MgRu2Ge2 (I4/mmm) was studied in PBEsol+DMFT, where its linear specific heat coefficient γ equals 2.430 mJ/(mol K²).
Within PBEsol+DMFT, CoPt (Pmma, no. 51) (under 20 GPa pressure) is found to have a linear specific heat coefficient γ of 30.04 mJ/(mol K²).
Fe5GaIr6 (C2/m, no. 12) was studied in PBEsol+DMFT (remark: not the ground state), where its linear specific heat coefficient γ equals 91.58 mJ/(mol K²).
Within PBEsol+DMFT at 600 K with a fixed double counting, La12Ni6Te (Im-3, no. 204) is found to have a proportion of states on the magnetic ions at the poorer edge of the DMFT band gap, defined as 0 if the gap is absent or set by a broad band of 0.00 % and an electronic heat capacity coefficient by DMFT of 54.0 mJ/(mol K²).
Within PBEsol+DMFT at 600 K with a fixed double counting, B8Ni8Sr3 (P-1, no. 2) is found to have a proportion of states on the magnetic ions at the poorer edge of the DMFT band gap, defined as 0 if the gap is absent or set by a broad band of 0.00 % and an electronic heat capacity coefficient by DMFT of 17 mJ/(mol K²).
TaNi2Zn (P4/mmm) was studied in PBEsol+DMFT, where its linear specific heat coefficient γ equals 5.960 mJ/(mol K²).
Within PBEsol+DMFT, AlCo4Hf3 (R-3m, no. 166) is found to have a linear specific heat coefficient γ of 38.712 mJ/(mol K²).
Within r2SCAN, Ba3In2Pt (C2/c, no. 15) is found to have a convex hull distance ΔE_hull of 65 meV/atom, a cohesive energy Ec of 3.39 eV/atom, a N(EF) of 0.69 per eV per atom, a Sommerfeld parameter γ from the bare DOS at EF of 9.72 mJ/(mol K²), a theoretical density of 6.19 g cm⁻³ and an energy of formation including the spin-orbit interaction of -0.611 eV/atom.
Within r2SCAN, As3Ca2Pd4Sb (P-4m2, no. 115) is found to have a convex hull distance ΔE_hull of 66 meV/atom, a cohesive energy Ec of 3.93 eV/atom, a N(EF) of 0.41 per eV per atom, a Sommerfeld parameter γ from the bare DOS at EF of 9.7 mJ/(mol K²), a theoretical density of 7.11 g cm⁻³ and an energy of formation including the spin-orbit interaction of -0.751 eV/atom.
Within r2SCAN+U, SrCu3Mn4O12 (Im-3) is found to have a convex hull distance ΔE_hull of 16 meV/atom, a N(EF) of 0.02 per eV per atom, a Sommerfeld parameter γ from the bare DOS at EF of 1.0 mJ/(mol K²) and a theoretical density of 6.02 g cm⁻³.
Within r2SCAN, Ti3Zn4 (P63/m, no. 176) is found to have a convex hull distance ΔE_hull of 108 meV/atom, a cohesive energy Ec of 3.02 eV/atom, a N(EF) of 0.54 per eV per atom, a Sommerfeld parameter γ from the bare DOS at EF of 8.89 mJ/(mol K²) and a theoretical density of 6.24 g cm⁻³.
Within r2SCAN, PtSrZn2 (R-3m, no. 166) is found to have a convex hull distance ΔE_hull of 26 meV/atom, a cohesive energy Ec of 3.21 eV/atom, a N(EF) of 0.45 per eV per atom, a Sommerfeld parameter γ from the bare DOS at EF of 4.24 mJ/(mol K²), a theoretical density of 7.81 g cm⁻³ and an energy of formation including the spin-orbit interaction of -0.592 eV/atom.
Within r2SCAN, quasi-harmonic to first order, at constant pressure, with the electrons' part, if any, MnO6Se2 (P21/c, no. 14) is found to have a r2SCAN isobaric heat capacity at 300 K of 162.9 J/(mol K).
Within r2SCAN+rVV10, AsCuRbSe3 (P21/m, no. 11) is found to have a convex hull distance ΔE_hull of 66 meV/atom, a cohesive energy Ec of 3.17 eV/atom, a N(EF) of 0.54 per eV per atom, a Sommerfeld parameter γ from the bare DOS at EF of 7.62 mJ/(mol K²) and a theoretical density of 4.92 g cm⁻³.
Within PBEsol+DMFT, As3Sc2Ti (P-3m1, no. 164) is found to have a linear specific heat coefficient γ of 7.554 mJ/(mol K²).
Within r2SCAN, Pd3Ti2 (Cmcm, no. 63) is found to have a convex hull distance ΔE_hull of 0.0 meV/atom, a cohesive energy Ec of 4.95 eV/atom, a N(EF) of 0.67 per eV per atom, a Sommerfeld parameter γ from the bare DOS at EF of 7.90 mJ/(mol K²) and a theoretical density of 8.94 g cm⁻³.
Within r2SCAN+U, C2KNiO6 (R-3, no. 148) is found to have a convex hull distance ΔE_hull of 54 meV/atom, a N(EF) of 0.19 per eV per atom, a Sommerfeld parameter γ from the bare DOS at EF of 4.4 mJ/(mol K²) and a theoretical density of 2.97 g cm⁻³.
V4Mo2Ga3C3 (C2/c) was studied in r2SCAN, where its convex hull distance ΔE_hull equals 29 meV/atom, its cohesive energy Ec equals 5.55 eV/atom, its N(EF) equals 0.53 per eV per atom, its Sommerfeld parameter γ from the bare DOS at EF equals 15.1 mJ/(mol K²) and its theoretical density equals 7.24 g cm⁻³.
LaCu2Zn (Pnma) was studied in r2SCAN, where its convex hull distance ΔE_hull equals 23 meV/atom, its cohesive energy Ec equals 3.53 eV/atom, its N(EF) equals 0.48 per eV per atom, its Sommerfeld parameter γ from the bare DOS at EF equals 4.52 mJ/(mol K²) and its theoretical density equals 7.50 g cm⁻³.
Within r2SCAN+U, CrMnO4 (P2/c, no. 13) is found to have a convex hull distance ΔE_hull of 46 meV/atom, a N(EF) of 0.10 per eV per atom, a Sommerfeld parameter γ from the bare DOS at EF of 1.32 mJ/(mol K²) and a theoretical density of 5.10 g cm⁻³.
B4Co5Ni3 (Amm2, no. 38) was studied in PBEsol+DMFT, where its linear specific heat coefficient γ equals 50.74 mJ/(mol K²).
Cu3AuSn (P213) was studied in r2SCAN, where its convex hull distance ΔE_hull equals 176 meV/atom, its cohesive energy Ec equals 3.55 eV/atom, its N(EF) equals 0.39 per eV per atom, its Sommerfeld parameter γ from the bare DOS at EF equals 4.55 mJ/(mol K²), its theoretical density equals 10.74 g cm⁻³ and its energy of formation including the spin-orbit interaction equals 0.120 eV/atom.
Li3Pa2Se6Ti (C2/m, no. 12) was studied in r2SCAN, where its convex hull distance ΔE_hull equals 18 meV/atom, its cohesive energy Ec equals 4.60 eV/atom, its N(EF) equals 0.34 per eV per atom, its Sommerfeld parameter γ from the bare DOS at EF equals 9.5 mJ/(mol K²), its theoretical density equals 6.25 g cm⁻³ and its energy of formation including the spin-orbit interaction equals -1.487 eV/atom.
Within PBEsol+DMFT, AlHf2Ti (P4/mmm, no. 123) is found to have a linear specific heat coefficient γ of 12.648 mJ/(mol K²).